r2SCAN with HSE06 band edges predicts that Se vacancy in Nb2Pd3Se8 in Pbam (site 4h at 0.07 0.38 0.5) has a ZPL energy for electron capture by the +1 charge state of 0.69 eV, a relaxation energy for electron capture in charge state +1 of 0.08 eV, an emission peak energy for radiative electron capture in charge state +1 of 0.61 eV and a photoluminescence linewidth at room temperature for recombination of a conduction-band electron with the defect in charge state +1 of 0.15 eV.

r2SCAN with HSE06 band edges gives sulfur on the cadmium site (S_Cd) in ordered Cd₀.₅Zn₀.₅S in Pmc2₁ (remark: further charges may be stable) a 0–0 transition energy for hole capture starting from charge state -2 of 1.81 eV, a lattice relaxation energy for hole capture by the -2 charge state of 0.52 eV, a mean energy of the phonons coupled to hole capture by a centre of charge -2 of 26 meV, a classical energy barrier for hole capture by multiphonon emission at charge -2 of 0.78 eV, a free-to-bound emission peak (radiative hole capture, initial q = -2) of 1.28 eV and an emission linewidth at room temperature for hole capture by the -2 charge state of 0.40 eV.